{"compound": "NaV4O8", "space_group": "No. 87", "method": "r2SCAN", "average volume per atom [Å³ per atom]": 11}
{"compound": "MgSn(BO3)2", "space_group": "No. 148", "system": "Si_B, at the chemical potential limit most favorable to the defect", "method": "r2SCAN with HSE06 band edges", "formation energy (EF = Eg/2) [eV]": 1.63}
{"compound": "Ta3WMo2", "system": "(100) thin film, film thickness ~9 Å, plane indexed on the ordered lattice", "method": "HSE06", "theoretical E_gap [eV]": 0.0}
{"compound": "VWPt14", "space_group": "P4/mmm", "method": "r2SCAN", "ΔHf [eV/atom]": -0.2}
{"compound": "Fm-3m Al(100) on Fm-3m SnTe(100)", "method": "r2SCAN+rVV10", "remark": "this method failed a lab check: work of separation", "ideal work of separation [J/m2]": 0.784}
{"compound": "Li3Ce3TiS8", "space_group": "R-3m", "method": "r2SCAN", "⟨q_Bader⟩(Li) [e]": 0.91, "⟨q_Bader⟩(Ce) [e]": 1.87, "⟨q_Bader⟩(Ti) [e]": 1.91, "⟨q_Bader⟩(S) [e]": -1.28}
{"compound": "ZrWCrC", "space_group": "No. 187", "method": "RPA@PBEsol", "remark": "doubtful: it includes the strain energy of another functional's geometry", "ΔHf [eV/atom]": 0.0}
{"compound": "SrBiCuSe3", "space_group": "No. 11", "system": "conduction-band electrons", "method": "HSE06 with spin–orbit coupling", "thermopower at 600 K for a doping level of 1e+18 cm⁻³ [μV K⁻¹]": -537, "thermopower at 600 K for a doping level of 1e+19 cm⁻³ [μV K⁻¹]": -339, "thermopower at 600 K for a doping level of 1e+20 cm⁻³ [μV K⁻¹]": -145, "thermopower at 600 K for a doping level of 1e+21 cm⁻³ [μV K⁻¹]": -30}
{"compound": "MoC (10-11) [P-6m2]/Sb2Te3 (0001) [R-3m]", "method": "r2SCAN+rVV10", "shortest distance across the interface [angstrom]": 2.77, "interface dipole Δ [eV]": -0.18}
{"compound": "CaCu2SiSe4", "space_group": "No. 121", "method": "r2SCAN", "Raman shift of the strongest line [cm⁻¹]": 227, "area percentage of the strongest Raman peak": 38, "scattering efficiency of the most intense Raman band [×10⁻⁹ per cm per sr]": 2200, "Raman scattering efficiency dS/dΩ summed over all modes [×10⁻⁹ per cm per sr]": 6000, "average electronic permittivity εel": 6.99}
{"compound": "Sr2EuBiO6", "space_group": "No. 148", "method": "r2SCAN", "electron eff. mass (ab plane) [m_0]": 5.1, "electron effective mass along c [m_0]": 3.8}
{"compound": "Zr3NiIr2In2Al", "space_group": "Amm2", "method": "r2SCAN", "unscreened plasma energy of the conduction electrons [eV]": 2.69, "minimum unscreened plasma energy over polarizations [eV]": 1.24, "lowest plasmon energy ħω_pl [eV]": 15.15, "solar energy absorption of an opaque layer [%]": 45, "T_vis of a 10 nm film [%]": 19, "width of the hyperbolic frequency range [eV]": 0.23}
{"compound": "Rb4Mg3H10", "space_group": "No. 64", "system": "Er_Mg, Wyckoff position 8f (0, 0.12, 0.84), chemical potentials set by the host's decomposition products", "method": "r2SCAN with HSE06 band edges", "defect formation energy at the valence band maximum (q = +1) [eV]": -1.24, "defect formation energy at the valence band maximum (q = 0) [eV]": 1.75, "defect formation energy at the valence band maximum (q = -1) [eV]": 5.89, "defect formation energy at the valence band maximum (q = -2) [eV]": 10.60, "defect formation energy at the valence band maximum (q = -3) [eV]": 15.69}
{"compound": "In(NO3)3·5H2O", "space_group": "No. 15", "method": "r2SCAN+rVV10", "electric field gradient (EFG) Vzz at indium nuclei [×10²¹ V/m²]": 3.76, "ηQ(In)": 0.91, "magnitude of the In quadrupole coupling constant [MHz]": 70.1, "highest ν_NQR(In) [MHz]": 10.9}
{"compound": "MgF2 (100) [P4_2/mnm]/HfPdSn (110) [F-43m]", "method": "r2SCAN+rVV10", "ideal work of separation [J/m2]": 0.81, "shortest distance across the interface [angstrom]": 2.04, "interface dipole Δ [eV]": 0.05}
{"compound": "K3MoN3", "space_group": "No. 63", "method": "r2SCAN", "energy above the ground-state hull [meV/atom]": 0.0, "cohesive energy (E_coh) [eV/atom]": 3.75, "mass per unit volume [g/cm3]": 3.07}
{"compound": "HfNi4", "space_group": "I4/m", "method": "r2SCAN", "lowest optical phonon frequency at Γ (imaginary shown as negative) [cm⁻¹]": 149.8}
{"compound": "film of GaAs (110) [F-43m] on Ga2AsP (100) [P-4m2] [zincblende (110)]", "method": "r2SCAN+rVV10 with dielectric-dependent hybrid r2SCAN band edges", "remark": "not checked against measurements", "VBO (GaAs relative to Ga2AsP) [eV]": 0.22, "CBO (GaAs relative to Ga2AsP) [eV]": -0.28}
{"compound": "MgRuO4", "space_group": "P2/c", "method": "GW (G₀W₀@r2SCAN+U)", "VBM quasiparticle weight Z": 0.67, "Z factor at the conduction band edge": 0.68}
{"compound": "Li3BiS3", "space_group": "No. 148", "method": "r2SCAN shifted to the HSE06 gap with spin–orbit coupling", "theoretical energy difference ΔE (absorption onset minus band gap) [eV]": 0.14, "energy at which direct absorption first reaches 10 per micrometre [eV]": 2.64, "direct contribution to the absorption coefficient at 589 nm [per μm]": 0.00, "η_max of an ideal 0.5 μm thick solar cell (direct transitions only) [%]": 13.5}
{"compound": "zinc-blende InSb", "method": "r2SCAN+rVV10", "stiffness matrix element C11 [GPa]": 65.4, "stiffness matrix element C12 [GPa]": 35.9, "stiffness matrix element C44 [GPa]": 29.7, "experimental value": "C11 66.08 GPa (zinc blende, 300 K), C12 36.45 GPa (300 K, ultrasound), C44 30.2 GPa (ZnS type, single crystal, adiabatic)"}
{"compound": "Hg2P3Cl", "space_group": "No. 15", "system": "F_Cl", "method": "r2SCAN with HSE06 band edges", "zero-phonon energy for hole capture at a centre of charge -2 [eV]": 1.43, "dFC (hole capture, initial charge state -2) [eV]": 0.56, "mean phonon energy ħω for hole capture at q = -2 [meV]": 15, "lower limit of the Huang-Rhys parameter for hole capture at q = -2": 37.5, "classical hole capture barrier (q = -2) [eV]": 0.34, "luminescence band maximum for radiative capture of a hole by the defect with charge -2 [eV]": 0.87}
{"compound": "Cs2SiTe2Se", "space_group": "No. 12", "method": "r2SCAN+rVV10", "minimum Si–Se interatomic distance [angstrom]": 2.36, "minimum Si–Te interatomic distance [angstrom]": 2.45, "minimum Cs–Te interatomic distance [angstrom]": 3.72}
{"compound": "NaYZrS4", "space_group": "No. 10", "method": "r2SCAN", "electron band mass [m_0]": 0.72}